Computed values

Crystal	Space group	Method	Remark	Result
Pr7Pt3	P63mc	r2SCAN meta-GGA	-	cell volume 595.2 Å³; number of atoms in the cell 20
Cs4CuSb2Cl12	C2/m	r2SCAN+rVV10	-	unit cell volume (38 atoms) 1129 Å³; volume per atom 29.71 Å³
CaAg6O8	Fm-3m	r2SCAN meta-GGA	-	unit cell volume (60 atoms) 973.8 Å³
Ga$_{2}$AlN$_{3}$	P3m1	DFT (PBE)	-	conventional cell volume 136.6 Å³; number of atoms in the cell 12; volume per atom 11.38 Å³
Cd2HgCu2S5	R3m	HSE06 hybrid DFT	-	cell volume V (hexagonal axes) 663.7 Å³; number of atoms in the cell 30
MoPtNi$_{2}$	I4/mmm	HISS	-	volume of the unit cell (Z = 2) 100.5 Å³
RuIr2	I4/mmm	PET-MAD-S 1.6 (machine-learned potential)	-	unit-cell volume (6 atoms) 84.27 Å³
BaSb$_{2}$	P2$_{1}$/m	DFT-LDA	-	unit cell volume (Z = 2) 199.0 Å³
Y$_{3}$MnAl$_{3}$SiGe	P-6	r2SCAN meta-GGA	doubtful	cell volume (9 atoms) 175.7 Å³; volume per atom 19.52 Å³
MgSiN$_{2}$	R3m	SevenNet-0 (machine-learned potential)	-	volume of the conventional unit cell (hexagonal axes, 12 atoms) 133.8 Å³; volume per atom 11.15 Å³
Fe$_{5}$Co$_{2}$Si	Fm-3m	r2SCAN meta-GGA	-	unit cell volume 1449 Å³; number of atoms in the cell 128; volume per atom 11.32 Å³
V$_{2}$BO$_{4}$	Fd-3m	r2SCAN+U	-	unit cell volume 472.1 Å³; number of formula units Z 8; volume per atom 8.430 Å³
SnWO$_{5}$	Cm	SevenNet-l3i5 (machine-learned potential)	-	unit cell volume 561.1 Å³; number of formula units Z 6
C$_{11}$H$_{12}$NO$_{5}$P	P2$_{1}$	r2SCAN+rVV10	-	volume of the unit cell 558.6 Å³; number of atoms in the cell 60
RbV3O8	P21/m	r2SCAN meta-GGA	-	volume of the unit cell (24 atoms) 332.4 Å³
Zr$_{5}$Ru$_{4}$Cu	P4/mmm	r2SCAN meta-GGA	-	cell volume (Z = 1) 173.2 Å³